Simulation summary

Q: What does hybrid DFT (HSE06) give for TlPb3Br7 (C2/m)?
A: The calculated least direct gap is 3.53 eV, the calculated band gap with spin-orbit coupling is 2.85 eV and the calculated least direct gap with spin-orbit coupling is 2.93 eV.

Q: What does hybrid DFT (HSE06) give for CoIn(BO3)2 (R-3)?
A: The calculated least direct gap is 4.37 eV and the calculated band gap with spin-orbit coupling is 4.34 eV.

Q: What does hybrid DFT (HSE06) give for BaPr2Sc2O7 (P42/mnm) (remark: 4f levels left out)?
A: The calculated least direct gap is 5.27 eV.

Task: estimate the hybrid DFT (HSE06) result for yttrium oxyhydroxide (P21/m).
Answer: calculated least direct gap 5.84 eV